Mg4Ir7As6 in Im-3m / r²SCAN / ħΩ_p 2.7 eV / square root of the mean-square Fermi velocity 0.35 ×10⁶ m/s / logarithmic average phonon frequency ω_log 12 meV / λ-weighted rms phonon frequency √⟨ω²⟩ 15 meV / λ⟨(ħω)²⟩ 150 meV² / energy below which phonons contribute 50% of the EPC constant λ 13 meV
HfAu in P4/nmm, #129 / r²SCAN / ħω_p,a 4.8 eV / plasma energy along the c axis 3.7 eV
LaIrIn5 in P4/mmm, #123 / r²SCAN / ħΩ_p 4.7 eV / square root of the mean-square Fermi velocity 0.81 ×10⁶ m/s / logarithmic average phonon frequency ω_log 11 meV / λ-weighted rms phonon frequency √⟨ω²⟩ 13 meV / λ⟨(ħω)²⟩ 45 meV² / energy below which phonons contribute 50% of the EPC constant λ 11 meV
Pt5SnP in P4/mmm, #123 / PBEsol + spin-orbit coupling / ħω_p,a 3.6 eV / plasma energy along the c axis 4.3 eV
Co3Pt5 in P4/mmm, #123 / GGA-PBEsol / ħω_p (majority spin) 5.3 eV / majority-spin DOS at E_F 0.20 per eV per atom / λ (majority spin) 0.14 / transport e-ph coupling strength of majority-spin electrons 0.13 / plasma frequency of the minority-spin carriers 4.0 eV / minority-spin electronic density of states N_↓(E_F) 0.65 per eV per atom
BaAl2Ge2 in I4/mmm, #139 / r²SCAN / ħω_p,a 2.2 eV / plasma energy along the c axis 1.9 eV
Y3Si5 in Fdd2, #43 / r²SCAN / ħω_p,a 2.3 eV / plasma energy ħω_p in the b direction 3.1 eV / plasma energy along the c axis 2.1 eV
YNiGa4 in Cmcm, #63 / r²SCAN / ħΩ_p 4.8 eV / square root of the mean-square Fermi velocity 0.69 ×10⁶ m/s / D(E_F) including both spins 0.31 per eV per atom / electron–phonon mass-enhancement parameter λ 0.45 / transport EPC parameter 0.47 / phonon energy at which the cumulative transport electron-phonon coupling reaches half its total 13 meV
La3Ni4Si4 in Immm, #71 / r²SCAN / ħΩ_p 3.3 eV / square root of the mean-square Fermi velocity 0.32 ×10⁶ m/s / logarithmic average phonon frequency ω_log 14 meV / λ-weighted rms phonon frequency √⟨ω²⟩ 19 meV / λ⟨(ħω)²⟩ 220 meV² / energy below which phonons contribute 50% of the EPC constant λ 13 meV
PtSnSi in R-3m / PBEsol + spin-orbit coupling / ħω_p,a 7.2 eV / plasma energy along the c axis 4.7 eV
PrB2C2 in P4/mbm, #127 / r²SCAN / ħω_p,a 5.2 eV / plasma energy along the c axis 4.8 eV
Cu4Si in I4/m / r²SCAN / ħω_p,a 7.7 eV / plasma energy along the c axis 7.3 eV
Ti6Si2B in P-62m, #189 / r²SCAN / ħω_p,a 1.9 eV / plasma energy along the c axis 4.5 eV
Co3Ir in Imm2, #44 / GGA-PBEsol / ħω_p (majority spin) 3.0 eV / λ (majority spin) 0.24 / transport e-ph coupling strength of majority-spin electrons 0.26 / plasma frequency of the minority-spin carriers 3.9 eV / minority-spin electronic density of states N_↓(E_F) 0.63 per eV per atom / EPC constant λ for minority-spin electrons 0.49
Zr12InAl3 in P4/mmm / r²SCAN / ħω_p,a 3.5 eV / plasma energy along the c axis 3.3 eV